Computed values

compound	space group	system	method	remark	result	expt.
rhombohedral strontium hexafluorogermanate	R$\bar{3}$m	(11$\bar{2}$0) facet, film thickness 3.6 Å	LDA	-	surface ionization potential 9.3 eV	-
ZnSiSb2	I-42d	(100) surface	r2SCAN+rVV10	-	γ$_{surf}$ 0.8 J m⁻²	-
Y4RuCd	F-43m	-	r2SCAN, from the Fermi surface	-	mean free-carrier plasma frequency ω$_{pl}$ 0.98 eV	-
tetragonal Ti$_{2}$Ru$_{3}$IrAl$_{2}$	P4/mmm	-	optB88-vdW	-	formation enthalpy -0.9 eV/atom	-
tetragonal SrMg$_{3}$SiN$_{4}$	I4$_{1}$/a	$\mathrm{Va_{N}}$ defect, 16f site, fractional coordinates 0.05, 0.08, 0.2	HSE06	further charges may be stable	(3+/2+) thermodynamic transition level above the valence band edge 0.46 eV; (3+/2+) thermodynamic transition level below the conduction band edge 3.30 eV; (2+/+) thermodynamic transition level above the valence band edge 0.96 eV; (2+/+) thermodynamic transition level below the conduction band edge 2.81 eV; (+/0) thermodynamic transition level above the valence band edge 3.41 eV; (+/0) thermodynamic transition level below the conduction band edge 0.35 eV	-
orthorhombic Li$_{2}$MgGeS$_{4}$	Pmn2$_{1}$	-	r2SCAN shifted to the HSE06 gap	-	RI (long-wavelength limit) 2.05; high-frequency dielectric constant 4.21; index of refraction at 589 nm 2.12; long-wavelength Δn 0.014; Δn(589 nm) 0.015; V$_{d}$ 23	-
trigonal Sc$_{2}$HfIr$_{2}$	P$\bar{3}$m1	ε_[11$\bar{2}$0] = +2.25%, uniaxial	HSE06	-	min. optical phonon freq. at Γ (imag. as negative) 120.4 1/cm	-
trigonal InBP$_{2}$	P3m1	under biaxial strain of -0.75% in the (0001) plane	PET-OMat-S (machine-learned potential)	-	cell volume per atom 18 A^3/atom	-
rhombohedral MgPo(BO$_{3}$)$_{2}$	R$\bar{3}$	-	r²SCAN	-	hull distance 4 meV per atom; cohesive energy per atom 5.59 eV/atom; density 5.50 g/cm^3; E$_{form}$ (SOC) -2.183 eV/atom	-
orthorhombic CeAcVN$_{4}$	Cmcm	-	r²SCAN	-	lightness (L*) 67; a* coordinate in CIELAB color space 3; b* coordinate in CIELAB colour space -1; CIELAB chroma 3	-
rhombohedral AlGeSe	R$\bar{3}$m	-	r²SCAN	-	high-frequency dielectric constant ε$_{∞}$ (r2SCAN) 7.56	-
Ag2CdSiTe4	I-4	-	r²SCAN	-	calculated band gap 1.0 eV	-
tetragonal Ba$_{2}$CuMoO$_{6}$	I4/mmm	-	r2SCAN+U	-	calculated smallest valence-to-conduction band separation at the same k-point 2.09 eV	-
C10H10N2O3	P21	-	r2SCAN+rVV10	-	hull distance 168 meV per atom; cohesive energy per atom 5.06 eV/atom; density 1.49 g/cm^3	-
orthorhombic Mg$_{2}$Au	Pnma	(210) facet, MgAu-terminated, with Mg beneath	r²SCAN	-	WF 4.0 eV	-
tetragonal Ga$_{2}$TeSe$_{2}$	I4$_{1}$md	-	HSE06	-	calculated band gap 2.5 eV	-
Sc6CSe2	P21/c	-	r²SCAN	-	cell volume per atom 20 A^3/atom	-
tetragonal Y$_{2}$CdGe$_{2}$	P4/mbm	-	r²SCAN	-	phonon cutoff frequency 244 1/cm; mean vibrational frequency 136 1/cm; Debye characteristic temperature from the first moment of the phonon spectrum 261 K; max. phononic bandgap width 21 1/cm; vibrational zero-point energy 25.3 meV per atom; constant-volume specific heat capacity at 298 K 0.275 kJ/(kg K)	-
MoCr4Ga	F-43m	-	r²SCAN	-	DOS at E$_{F}$ 0.56 per eV per atom	-
hexagonal NaLiB$_{2}$C$_{2}$	P$\bar{6}$m2	superlattice with a 2 + 2 repeat	SevenNet-l3i5 (machine-learned potential)	-	cell volume per atom 9 A^3/atom	-
LiSrSeBr	R-3m	-	r2SCAN+rVV10	-	conduction-band effective mass 0.59 m_e	-
triclinic Sr$_{2}$RhZrO$_{6}$	P$\bar{1}$	-	r²SCAN	-	orbital-resolved DOS at E$_{F}$ for Sr 4d (eV⁻¹ per Sr atom) 0.048; orbital-resolved DOS at E$_{F}$ for Rh 4d (eV⁻¹ per Rh atom) 2.07; orbital-resolved DOS at E$_{F}$ for Zr 4d (eV⁻¹ per Zr atom) 0.029; orbital-resolved DOS at E$_{F}$ for O 2p (eV⁻¹ per O atom) 0.25	-
tetragonal NbCoAl$_{5}$	P4/mmm	-	r²SCAN	-	wavelength at the reflectance minimum 400 nm; minimum reflectance of the dip 39 %	-
Sc2SeS	R-3m	-	r²SCAN	-	average net Bader charge per Sc atom 1.60 e; average net Bader charge per Se atom -1.45 e; average net Bader charge per S atom -1.75 e	-
Sc3Au2Zn	P4/mmm	-	r²SCAN	-	orbital-resolved DOS at E$_{F}$ for Sc 3d (eV⁻¹ per Sc atom) 0.84; orbital-resolved DOS at E$_{F}$ for Au 5d (eV⁻¹ per Au atom) 0.090; orbital-resolved DOS at E$_{F}$ for Zn 3d (eV⁻¹ per Zn atom) 0.015	-
orthorhombic AgScHfS$_{4}$	Imma	-	r2SCAN shifted to the HSE06 gap	-	calculated absorption onset energy minus bandgap 0.17 eV; direct optical absorption onset E$_{onset}$ at 10 μm⁻¹ 3.01 eV; direct absorption coefficient at 589 nm 2.6 per μm; ideal PCE at 0.5 μm absorber thickness (direct transitions only) 24.1 %	-
B2 nickel monoaluminide	-	-	PBEsol	-	density 6.07 g/cm^3; energy above the convex hull of competing phases -55 meV per atom; density of states at the Fermi level 0.40 per eV per atom	density = 5850 kg/m³, or 5.85 g/cm³
amorphous MgAl2O4	-	holes trapped by the film itself	HSE06	this method missed its lab check; a learned potential made the glass	standard deviation of the site distribution of vertical levels for the +1 to 0 transition, referenced to the valence band top 0.38 eV	-
monoclinic Sr$_{3}$ZrSi$_{2}$O$_{9}$	P2$_{1}$/c	-	r²SCAN	-	hole effective mass m$_{h}$* at 27° to the [101] axis 3.4 m_e; b-axis hole mass m$_{h}$,b 9.1 m_e; hole effective mass m$_{h}$* at 7° to the [10$\bar{1}$] axis 13 m_e	-
CoAgNi5	R3m	-	SevenNet-0 (machine-learned potential)	-	G$_{VRH}$ 55.79 GPa; Hill-averaged Young's modulus 150.4 GPa; second-order elastic constant C$_{11}$ 272.0 GPa; second-order elastic constant C$_{12}$ 141.3 GPa; second-order elastic constant C$_{13}$ 91.80 GPa; second-order elastic constant C$_{33}$ 291.1 GPa	-
trigonal GaAl$_{2}$PAs$_{2}$	P3m1	under biaxial strain of +1.2% in the (0001) plane	ωB97X	-	cell volume per atom 22 A^3/atom	-
monoclinic platinum ditelluride	C2/m	two-dimensional crystal, number of layers: 1	LDA	-	energy of cleavage 0.4 J m⁻²	-